[PBEsol+DMFT at 600 K with a fixed double counting] Co2NiAl2 intermetallic (space group I4/mmm), double counting: fixed, kelvin: 600: relative DMFT spectral weight of the magnetic ions at the poorer gap edge (taken as 0 for no gap or a gap set by a wide band) = 0.0 %
[PBEsol+DMFT at 600 K] pyrophanite (MnTiO3), double counting: following, kelvin: 600: relative DMFT spectral weight of the magnetic ions at the poorer gap edge (taken as 0 for no gap or a gap set by a wide band) = 0.0 %, average long-lived magnetic moment of the Mn atoms from DMFT = 4.8 μB
[PBEsol+DMFT at 600 K with no U on the anions] lanthanum nickel oxide LaNiO3 (space group R-3c), double counting: following, kelvin: 600: relative DMFT spectral weight of the magnetic ions at the poorer gap edge (taken as 0 for no gap or a gap set by a wide band) = 0.0 %
[PBEsol+DMFT at 600 K] barium iron tungsten oxide Ba2FeWO6 (space group P-6m2), double counting: following, kelvin: 600: relative DMFT spectral weight of the magnetic ions at the poorer gap edge (taken as 0 for no gap or a gap set by a wide band) = 0.0 %
[PBEsol+DMFT at 600 K with U = 3.5 eV and a fixed double counting] rhodium cobalt germanide Rh2CoGe (space group I4/mmm), u: 3.5, double counting: fixed, kelvin: 600: relative DMFT spectral weight of the magnetic ions at the poorer gap edge (taken as 0 for no gap or a gap set by a wide band) = 0.0 %
[PBEsol+DMFT at 600 K] francium iron tin oxide FrFeSn2O6 (space group P-1), double counting: following, kelvin: 600: relative DMFT spectral weight of the magnetic ions at the poorer gap edge (taken as 0 for no gap or a gap set by a wide band) = 1 %
[PBEsol+DMFT at 600 K] barium iron ruthenium oxide Ba3FeRuO7 (space group I4mm), double counting: following, kelvin: 600: relative DMFT spectral weight of the magnetic ions at the poorer gap edge (taken as 0 for no gap or a gap set by a wide band) = 0.0 %
[PBEsol+DMFT at 600 K with a fixed double counting] LaCo2 intermetallic (space group P6/mmm), double counting: fixed, kelvin: 600: relative DMFT spectral weight of the magnetic ions at the poorer gap edge (taken as 0 for no gap or a gap set by a wide band) = 0.0 %
[PBEsol+DMFT at 600 K with a fixed double counting] MnNi3Be2 intermetallic (space group P4/mmm), double counting: fixed, kelvin: 600: relative DMFT spectral weight of the magnetic ions at the poorer gap edge (taken as 0 for no gap or a gap set by a wide band) = 0.0 %
[PBEsol+DMFT at 600 K] BeCoCl4 (space group I-4), double counting: following, kelvin: 600: relative DMFT spectral weight of the magnetic ions at the poorer gap edge (taken as 0 for no gap or a gap set by a wide band) = 71 %, average long-lived magnetic moment of the Co atoms from DMFT = 2.9 μB
[PBEsol+DMFT at 600 K] cobalt fluoride CoF3 (space group Cmmm), double counting: following, kelvin: 600: relative DMFT spectral weight of the magnetic ions at the poorer gap edge (taken as 0 for no gap or a gap set by a wide band) = 91 %
[PBEsol+DMFT at 600 K] actinium silver oxide Ac2AgO4 (space group I4/mmm), double counting: following, kelvin: 600: relative DMFT spectral weight of the magnetic ions at the poorer gap edge (taken as 0 for no gap or a gap set by a wide band) = 0.0 %
[PBEsol+DMFT at 600 K] vanadium oxide VO (space group Pbcm), double counting: following, kelvin: 600: relative DMFT spectral weight of the magnetic ions at the poorer gap edge (taken as 0 for no gap or a gap set by a wide band) = 92 %
[PBEsol+DMFT at 600 K] TiOF (space group C2/m), double counting: following, kelvin: 600: relative DMFT spectral weight of the magnetic ions at the poorer gap edge (taken as 0 for no gap or a gap set by a wide band) = 0.0 %
[PBEsol+DMFT at 600 K with U = 5.7 eV] Pr2Ti2O3Se2 (space group I4/mmm), u: 5.7, double counting: following, kelvin: 600 (remark: 4f levels left out): relative DMFT spectral weight of the magnetic ions at the poorer gap edge (taken as 0 for no gap or a gap set by a wide band) = 0.0 %
[PBEsol+DMFT at 600 K] MnSeO4 (space group Cmcm): relative DMFT spectral weight of the magnetic ions at the poorer gap edge (taken as 0 for no gap or a gap set by a wide band) = 0.0 %, average long-lived magnetic moment of the Mn atoms from DMFT = 4.8 μB